TiWS2Se2 (P-3m1) by GFN1-xTB (tight binding) (remark: doubtful: it relaxed to a cell whose proportions differ from the given one's by over 8%) → density of states within about 0.4 eV of the Fermi level 0.636 states/eV per atom
Y3SbTe2 (P-3m1, no. 164) by PET-OMat-S (machine-learned potential) → formation energy -1.3 eV/atom
Ti4Nb3 (I4/mmm, no. 139) by r2SCAN → volume 18 Å³/atom
ScMg4Al3B16 (P6/mmm, no. 191), spin-orbit: if heavy by r2SCAN → phonon-limited resistivity at 300 K along the best direction in r2SCAN, with any correction for spin-orbit coupling 5.26 μΩ cm, ratio of the highest to the lowest resistivity by direction in r2SCAN, with any correction for spin-orbit coupling 3.99, phonon-limited resistivity at 77 K by Ziman's formula 0.19 μΩ cm, rise of the phonon-limited resistivity with temperature at 300 K in r2SCAN, with any correction for spin-orbit coupling 0.595 % per K, Drude lifetime of the electrons at 300 K in r2SCAN, with any correction for spin-orbit coupling 26.8 fs, plasma energy in r2SCAN, with any correction for spin-orbit coupling 5.11 eV
BeTi2O5 (Cmcm, no. 63) by HSE06 → calculated least direct gap 4.26 eV, density 3.75 g/cm³, energy above competing phases 172 meV/atom
Ce2Rh3Si5 (Ibam) by r2SCAN → elastic constant (C11) 246 GPa, elastic constant (C12) 98.3 GPa, elastic constant (C13) 98.9 GPa, elastic constant (C22) 209 GPa, elastic constant (C23) 104 GPa, elastic constant (C33) 197 GPa
Sc2Cr2C3 (C2/m, no. 12) by r2SCAN → states at the Fermi level 0.29 per eV per atom
LuHI2 (P63/mmc, no. 194), same cell size and shape as LaHI2 by rev-vdW-DF2+SOC → calculated smallest direct gap 2.396 eV
Cd4Se3Te (Cm), -1.2% biaxial strain in the (100) plane by r2SCAN → calculated smallest direct gap 0.802 eV
Ir2TaIn (P4/mmm, no. 123) by r2SCAN → states at Fermi level with spin-orbit coupling 0.52 per eV per atom
ordered LiMg0.5Zn0.5N (R3m, no. 160) by PBEsol → volume 10 Å³/atom
chalcopyrite CdSnAs2 (I-42d) by r2SCAN with spin–orbit coupling (remark: The undoped crystal's own electrons and holes change the coefficient by 10 μV/K or more up to 10¹⁹ per cm³ at 300 K, up to 10¹⁹ at 600 K and up to 10²⁰ at 900 K, and the second set's often at heavier doping and lower temperature too. Those values, of which some even have their sign reversed, hang on the gap, and on giving electrons and holes the same relaxation time. r2SCAN usually makes a gap too narrow. HSE06 gives these bands a gap of 0.25 eV) → undoped Seebeck coefficient (300 K) -77 μV/K, undoped Seebeck coefficient (600 K) -64 μV/K, undoped Seebeck coefficient (900 K) -54 μV/K